r2SCAN run on CrB-type CaSi finished: volume of the conventional unit cell = 189.6 Å³, number of formula units Z = 4